Calculated properties

Q: What does r²SCAN+SOC give for Pt3Sn4 [C2/m, monoclinic]?
A: The electronic density of states near the Fermi level (within about 0.4 eV) is 0.324 states/eV per atom.

Task: estimate the r²SCAN+rVV10 with HSE06 band edges result for the 2D heterostructure YOBr/MoS2.
Answer: conduction band offset Ec(top layer) − Ec(bottom layer) 2.02 eV

Task: estimate the HSE06 result for MgMn4O8 [Pc].
Answer: max abs(m) in Mn atomic spheres 3.35 μ_B and max abs(m) in O atomic spheres 0.10 μ_B

Q: What does r²SCAN+U give for La2Cu2O5 [Cc]?
A: The magnetic moment is 0.00 μB per atom.

Q: What does HSE06 give for ilmenite-type ZnSnO3 (-3% uniaxial strain parallel to [0001])?
A: The atomic volume is 11.3 Å^3/atom.

Q: What does r2SCAN give for Y3PdO [Cmcm, orthorhombic]?
A: The average QTAIM atomic volume of Y is 17.8 Å3, the average QTAIM atomic volume of Pd is 34.9 Å3 and the average QTAIM atomic volume of O is 14.1 Å3.

Task: estimate the r2SCAN result for ZnIr2S4 [Fd-3m, cubic].
Answer: energy above hull (E_hull) 3 meV atom⁻¹, cohesive energy (E_coh) 4.57 eV per atom, crystallographic density Dx 7.69 g/cm³ and spin-orbit-corrected formation energy per atom -0.641 eV per atom

Task: estimate the r2SCAN result for Ti5VCrBi [R3m].
Answer: formation energy per atom 0.00 eV per atom

Q: What does r2SCAN give for CaLu2 [Fd-3m]?
A: The Ca 3d contribution to N(EF) in states per eV per Ca atom is 0.58, the Lu 5d contribution to N(EF) in states per eV per Lu atom is 1.36 and the Lu 4f contribution to N(EF) in states per eV per Lu atom is 0.002.

Task: estimate the PET-MAD-S 1.6 (machine-learned potential) result for YGeS [P4/nmm, tetragonal].
Answer: lowest q = 0 optical phonon frequency ν_opt (minus sign if imaginary) 70.12 cm^-1

Q: What does r²SCAN+U give for Cs2NaCrF6 [R-3m]?
A: The separation of the two highest valence bands in the VBM spin channel is 0.00 eV and the energy spacing ΔE between the α- and β-spin valence-band tops is 2.24 eV.

Task: estimate the TPSSh result for Hf4ZrS6Se4 [P3m1, trigonal] (pressurized to 2 GPa).
Answer: computed electronic band gap 1.02 eV

Task: estimate the r²SCAN+U result for Rb3WF8 [Cmc2_1, orthorhombic].
Answer: energy above hull (E_hull) 0.0 meV atom⁻¹ and crystallographic density Dx 4.74 g/cm³

Task: estimate the r²SCAN+rVV10 result for Ba5RhBr5 [C2/m].
Answer: Ba 5p PDOS per atom integrated over occupied states 5.9, occupied Ba 5p band centre relative to the VBM -14.88 eV, Rh 4d PDOS per atom integrated over occupied states 9.0, occupied Rh 4d band centre relative to the VBM -2.15 eV, Br 4p PDOS per atom integrated over occupied states 5.8 and occupied Br 4p band centre relative to the VBM -5.81 eV

Q: What does r2SCAN give for Cu2Ge2As3P [C2, monoclinic]?
A: The C46 is -4.7 GPa.

Task: estimate the r²SCAN+U result for Rb2BaNpO5 [Immm, orthorhombic].
Answer: Rb 4p PDOS per atom integrated over occupied states 5.9, occupied Rb 4p band centre relative to the VBM -9.96 eV, Ba 5p PDOS per atom integrated over occupied states 5.9, occupied Ba 5p band centre relative to the VBM -11.60 eV, Np 6d PDOS per atom integrated over occupied states 1.8 and occupied Np 6d band centre relative to the VBM -3.01 eV

Q: What does GW (G₀W₀@HSE06) give for Mg2GaBiO6 [R3, rhombohedral] (-3% (10-10) biaxial strain)?
A: The computed Eg (direct) is 3.783 eV.

Task: estimate the HSE06 result for RbK3Na2As2 [P3m1, trigonal].
Answer: computed Eg^dir 0.76 eV and computed band gap in the presence of spin-orbit coupling 0.68 eV

Q: What does r2SCAN give for InIrO4 [Cmmm]?
A: The atomic volume is 11.9 Å^3/atom.

Q: What does r2SCAN give for TaRh6Ga5 [Cmmm, orthorhombic]?
A: The tantalum electric field gradient (Vzz) is -4.52 ×10²¹ V/m², the EFG asymmetry parameter η at the Ta site is 0.43, the magnitude of the Ta quadrupole coupling constant is 346 MHz and the highest nuclear quadrupole resonance frequency of tantalum is 72.8 MHz.

Q: What does HSE06 give for a neutral Cu-on-Pt antisite in Rh2PtCuAl8 [C222] (48-atom cell)?
A: The electronic density of states near the Fermi level (within about 0.4 eV) is 0.330 states/eV per atom.

Task: estimate the r²SCAN+rVV10 result for the (100) facet of ordered Hg0.5Cd0.5S [Pna2_1, orthorhombic] (terminated by HgCdS2 over HgCdS2, from the bulk band edges).
Answer: E_vac − E_CBM 5.30 eV

Task: estimate the r²SCAN+rVV10 result for Fm-3m Al(100) on Cmcm InBr(010).
Answer: closest atomic contact across the interface 3.18 Å and interfacial dipole 0.366 eV

Task: estimate the HSE06 result for W on Ti's site in amorphous TiO2 (remark: this method missed its lab check; a learned potential made the glass; only 3 of 6 sites gave a value).
Answer: spread (1σ) across sites of the vertical defect level above Ev for charge +2 to +1 0.09 eV

Task: estimate the r2SCAN result for ThMgAsN [R-3m, rhombohedral].
Answer: energy above hull (E_hull) 0.0 meV atom⁻¹, cohesive energy (E_coh) 5.31 eV per atom, crystallographic density Dx 7.06 g/cm³ and spin-orbit-corrected formation energy per atom -1.484 eV per atom

Task: estimate the r²SCAN+rVV10 result for orthorhombic Ba2In2O5(100) on top of cubic AlAs(110).
Answer: work of separation 2.77 J m-2, closest atomic contact across the interface 1.72 Å and interfacial dipole -0.650 eV

Task: estimate the r2SCAN result for a random mixed crystal of ZnSe0.109S0.891 [F-43m, cubic].
Answer: formation energy per atom -0.96 eV per atom

Q: What does BLYP give for Sr6Pt2Au [P-31m, trigonal]?
A: The atomic volume is 41.1 Å^3/atom.

Task: estimate the r2SCAN result for CaY2O4 [Fd-3m].
Answer: shear modulus 49.5 GPa, elastic modulus (E) 131 GPa, Poisson ratio (ν) 0.32, crystallographic density Dx 4.23 g/cm³, B 120 GPa and universal anisotropy factor AU 0.43

Task: estimate the r²SCAN+rVV10 result for PbHgPuBr6 [P312, trigonal].
Answer: atomic volume 35.2 Å^3/atom

Q: What does r2SCAN give for Sr2Ni4Sn3Ge [P-4m2]?
A: The Ge 4s PDOS per atom integrated over occupied states is 1.6, the occupied Ge 4s band center relative to the Fermi level is -8.50 eV, the Ge 4p PDOS per atom integrated over occupied states is 3.2 and the occupied Ge 4p band center relative to the Fermi level is -2.89 eV.

Task: estimate the r²SCAN shifted to the HSE06 gap result for Mg2PaOsO8 [Cmmm, orthorhombic].
Answer: long-wavelength refractive index 2.48, high-frequency relative permittivity 6.16, refractive index n (λ = 589 nm) 2.79, birefringence Δn at long wavelengths 0.487, birefringence (λ = 589 nm) 1.498 and absorption threshold for vertical transitions at α = 1 μm⁻¹ 1.86 eV